r2SCAN+U+rVV10 run on CsTlWCl6 (P312) finished: convex hull distance ΔE_hull = 116 meV per atom, density = 3.81 g/cm^3
r2SCAN+U run on A-site-ordered perovskite SmCu3Fe4O12 (remark: 4f levels left out) finished: convex hull distance ΔE_hull = 6 meV per atom, density = 6.24 g/cm^3, M_tot (excl. 4f) = 0.00 μB per formula unit
r²SCAN run on Rb2MgHgF6 (Fm-3m, cubic) finished: convex hull distance ΔE_hull = 0.0 meV per atom, atomization energy per atom = 3.76 eV atom⁻¹, density = 5.40 g/cm^3, ΔEf with SOC = -2.858 eV atom⁻¹
r2SCAN+rVV10 run on CsYVS4 (P21/m) finished: convex hull distance ΔE_hull = 65 meV per atom, atomization energy per atom = 4.85 eV atom⁻¹, density = 3.47 g/cm^3
r2SCAN+rVV10 run on C3H4N6O2 (P2_1/c, monoclinic) finished: convex hull distance ΔE_hull = 554 meV per atom, atomization energy per atom = 4.38 eV atom⁻¹, density = 1.81 g/cm^3
r²SCAN run on Ca3WO6 (C2/m) finished: convex hull distance ΔE_hull = 44 meV per atom, atomization energy per atom = 6.15 eV atom⁻¹, density = 5.08 g/cm^3, ΔEf with SOC = -3.018 eV atom⁻¹; vs experiment: Ca3WO6 (P21/c): formation enthalpy = -2933 kJ/mol (298 K)
r²SCAN run on KBaB5O9 (P21/c) finished: convex hull distance ΔE_hull = 0.0 meV per atom, atomization energy per atom = 6.45 eV atom⁻¹, density = 3.09 g/cm^3
r2SCAN+rVV10 run on Pb2EuI6 (R-3m) finished: convex hull distance ΔE_hull = 4 meV per atom, atomization energy per atom = 3.03 eV atom⁻¹, density = 5.73 g/cm^3, ΔEf with SOC = -1.038 eV atom⁻¹